* In4Al4SbAs7 [P1]: r²SCAN+rVV10 volume of the unit cell 830.1 Å³, number of atoms in the cell 32
* LiNi3 intermetallic [Pm-3m, No. 221]: PBEsol unit cell volume (4 atoms) 41.49 Å³
* Fe16Zr6GeSi6 [Fm-3m, No. 225]: PBE unit cell volume 1511 Å³, number of atoms in the cell 116, volume per atom 13.03 Å³
* Rh4Sb3As [Pm]: r2SCAN cell volume 143.3 Å³, number of formula units Z 1
* calcium zinc silicide CaZn2Si2 [P63/mmc, No. 194]: PET-OMAD-S (machine-learned potential) cell volume V (10 atoms) 194.6 Å³
* Cu10W8O29 [Fmm2]: HSE06 conventional cell volume 2546 Å³, number of formula units Z 4
* Al3InP2As2 [Pmm2, No. 25]: MACE-MPA-0 (machine-learned potential) unit cell volume (8 atoms) 186.4 Å³, volume per atom 23.30 Å³
* Li2SiGeTa2O10 [C2, No. 5]: SevenNet-l3i5 (machine-learned potential) cell volume 405.5 Å³, number of atoms in the cell 32